{"compound": "Nb2Ge", "space_group": "I4/mcm", "method": "DFT (r2SCAN)", "real permittivity ε′ at 633 nm": -0.27, "imaginary part of the relative permittivity at 633 nm": 26}
{"compound": "PtNb5Ti6", "space_group": "Immm", "method": "DFT (r2SCAN)", "real permittivity ε′ at 633 nm": -6.0, "imaginary part of the relative permittivity at 633 nm": 23}
{"compound": "Y8GaTe4Se3", "space_group": "R-3m", "method": "r²SCAN+rVV10", "real permittivity ε′ at 633 nm": -0.08, "imaginary part of the relative permittivity at 633 nm": 6.5}
{"compound": "Au9Mg3Y2", "space_group": "C222", "method": "DFT (r2SCAN)", "real permittivity ε′ at 633 nm": -6.9, "imaginary part of the relative permittivity at 633 nm": 19}
{"compound": "CrMo2Ti", "space_group": "F-43m", "method": "DFT (r2SCAN)", "real permittivity ε′ at 633 nm": 0.72, "imaginary part of the relative permittivity at 633 nm": 32}
{"compound": "RuNb5Ta4", "space_group": "P4/mmm", "method": "DFT (r2SCAN)", "real permittivity ε′ at 633 nm": -8.0, "imaginary part of the relative permittivity at 633 nm": 21}
{"compound": "GaAg3Ba2Ge4", "space_group": "P-4m2", "method": "DFT (r2SCAN)", "real permittivity ε′ at 633 nm": 0.75, "imaginary part of the relative permittivity at 633 nm": 12}
{"compound": "Zn5Ag2Pd", "space_group": "I4/mmm", "method": "DFT (r2SCAN)", "real permittivity ε′ at 633 nm": -11, "imaginary part of the relative permittivity at 633 nm": 12}
{"compound": "Sc4P3", "space_group": "R-3m", "method": "DFT (r2SCAN)", "real permittivity ε′ at 633 nm": 1.4, "imaginary part of the relative permittivity at 633 nm": 7.0}
{"compound": "In5Cu", "space_group": "I4/mcm", "method": "DFT (r2SCAN)", "real permittivity ε′ at 633 nm": -38, "imaginary part of the relative permittivity at 633 nm": 22}
{"compound": "Ag8Y", "space_group": "I4/mmm", "method": "DFT (r2SCAN)", "real permittivity ε′ at 633 nm": -15, "imaginary part of the relative permittivity at 633 nm": 8.1}
{"compound": "Al3Cu2NiScY2", "space_group": "Amm2", "method": "DFT (r2SCAN)", "real permittivity ε′ at 633 nm": -0.31, "imaginary part of the relative permittivity at 633 nm": 20}
{"compound": "CdCs2F5", "space_group": "P4/mmm", "method": "DFT (r2SCAN)", "real permittivity ε′ at 633 nm": 2.5, "imaginary part of the relative permittivity at 633 nm": 0.45}
{"compound": "Ba3ZnGa4", "space_group": "Pmmn", "method": "DFT (r2SCAN)", "real permittivity ε′ at 633 nm": 5.7, "imaginary part of the relative permittivity at 633 nm": 19}
{"compound": "Y8GeP3Se4", "space_group": "R-3m", "method": "DFT (r2SCAN)", "real permittivity ε′ at 633 nm": 4.7, "imaginary part of the relative permittivity at 633 nm": 5.4}
{"compound": "Ru2PtGa3", "space_group": "Cmmm", "method": "DFT (r2SCAN)", "real permittivity ε′ at 633 nm": 4.5, "imaginary part of the relative permittivity at 633 nm": 18}